Computed values

PBEsol predicts that Mo3 N4 Nb1 (space group I4/mmm) has a volume of 10.0 Å³/atom.
PET-MAD-S 1.6+D3(BJ) (machine-learned potential) predicts that At (space group Cmce) (remark: doubtful: it relaxed to a cell whose proportions differ from the given one's by over 8%) has a volume of 45.8 Å³/atom.